First-principles data

[r²SCAN] HfTiCN (space group R3m): magnetic moment = 0.00 μB/formula unit
[r²SCAN] Cs2Au2ICl5 (space group Pmm2): total magnetic moment = 0.00 μB/formula unit
[r2SCAN+rVV10] Li2Al2GeTe6 (space group I-42d): net moment per formula unit = 0.00 μB
[r2SCAN+rVV10] MnCu5 (space group P2/m) (remark: another spin order may be lower): total magnetic moment = 4.10 μB/formula unit
[r²SCAN] TaNb6Cd7 (space group Amm2): net magnetic moment = 0.00 μB/formula unit
[r²SCAN] AuInAl (space group P4/nmm): net magnetic moment per f.u. = 0.00 μB
[r2SCAN+rVV10] CdPbPo2 (space group R-3m): net magnetic moment per f.u. = 0.00 μB
[r2SCAN+rVV10] Rb2Nb3Cl9 (space group C2/m): magnetic moment = 0.00 μB per formula unit